| compound | space group | system | method | remark | result |
|---|---|---|---|---|---|
| tetragonal La3As2O7Cl | P42/mnm | - | r2SCAN meta-GGA | has imaginary modes | optical dielectric constant 3.62; RI 1.90; birefringence δ 0.016; sub-gap reflectivity R 0.097; electronic polarizability αe 26.5 Å³ per formula unit; maximum polar LO phonon wavenumber 779 cm⁻¹ |
| amorphous La–Hf–O (18.2 at.% La, 18.2 at.% Hf and 63.6 at.% O) | - | ruthenium-for-hafnium substitution | HSE06 hybrid DFT | this method missed its lab check; a learned potential made the glass | spread (1σ) across sites of the vertical defect level above Ev for charge +2 to +1 0.42 eV; spread (1σ) across sites of the vertical defect level above Ev for charge +1 to 0 0.20 eV; spread (1σ) across sites of the vertical defect level above Ev for charge 0 to +1 0.22 eV; spread (1σ) across sites of the vertical defect level above Ev for charge 0 to -1 0.23 eV; spread (1σ) across sites of the vertical defect level above Ev for charge -1 to 0 0.37 eV; spread (1σ) across sites of the vertical defect level above Ev for charge -1 to -2 0.42 eV |